First-principles data

| Crystal | Symmetry | Method | Result |
|---|---|---|---|
| tantalum monosulfide (TaS) | P63/mmc | PBEsol | volume of the conventional unit cell 59.94 Å³; number of formula units Z 2 |
| NZr3 | P6322 | HSE06 | conventional cell volume 145.1 Å³; number of formula units Z 2 |